Computed values

hexagonal AlNiHf in P-62m, hexagonal by DFT (r2SCAN) -> first-neighbor distance r(Ni–Al) 2.42 Å, first-neighbor distance r(Hf–Ni) 2.69 Å
monoclinic Hg$_{2}$Cr$_{2}$O$_{8}$·H$_{2}$O in C2/c, monoclinic by r2SCAN+rVV10 -> first-neighbor distance r(O–H) 0.97 Å, first-neighbor distance r(Cr–O) 1.60 Å, first-neighbor distance r(Hg–O) 2.07 Å
monoclinic PdNiLa$_{3}$ in C2/m, monoclinic by DFT (r2SCAN) -> Ni–Ni nearest-neighbor distance 2.67 Å, first-neighbor distance r(La–Ni) 2.75 Å, first-neighbor distance r(La–Pd) 2.98 Å
monoclinic Ni$_{6}$OF$_{11}$ in Pm, monoclinic by r2SCAN+U -> first-neighbor distance r(Ni–O) 1.90 Å, first-neighbor distance r(Ni–F) 1.99 Å
monoclinic MoK$_{2}$As$_{2}$O$_{9}$ in P2$_{1}$/c, monoclinic by DFT (r2SCAN) -> first-neighbor distance r(As–O) 1.63 Å, first-neighbor distance r(Mo–O) 1.71 Å, first-neighbor distance r(K–O) 2.61 Å
Ho4PdGa12 in Im-3m by DFT (r2SCAN) -> first-neighbor distance r(Pd–Ga) 2.54 Å, Ga–Ga nearest-neighbor distance 2.75 Å, first-neighbor distance r(Ho–Ga) 3.02 Å
orthorhombic Zn$_{3}$Hf$_{2}$ in Cmcm, orthorhombic by DFT (r2SCAN) -> Zn–Zn nearest-neighbor distance 2.42 Å, first-neighbor distance r(Hf–Zn) 2.86 Å
orthorhombic Al$_{2}$AuRu in Cmmm, orthorhombic by DFT (r2SCAN) -> first-neighbor distance r(Au–Al) 2.66 Å, first-neighbor distance r(Ru–Al) 2.66 Å
monoclinic VNiSe$_{2}$ in P2$_{1}$/c, monoclinic by r2SCAN+rVV10 -> first-neighbor distance r(Ni–Se) 2.30 Å, first-neighbor distance r(V–Se) 2.47 Å
triclinic Y$_{3}$SbO$_{7}$ in P-1, triclinic by DFT (r2SCAN) -> first-neighbor distance r(Sb–O) 1.95 Å, first-neighbor distance r(Y–O) 2.18 Å
cubic Ga$_{4}$Ru$_{4}$Ca$_{3}$ in I-43m, cubic by DFT (r2SCAN) -> first-neighbor distance r(Ru–Ga) 2.41 Å, first-neighbor distance r(Ca–Ga) 3.14 Å
trigonal PuAgSrCl$_{6}$ in P-31c, trigonal by r2SCAN+U -> first-neighbor distance r(Pu–Cl) 2.74 Å, first-neighbor distance r(Ag–Cl) 2.81 Å, first-neighbor distance r(Sr–Cl) 2.89 Å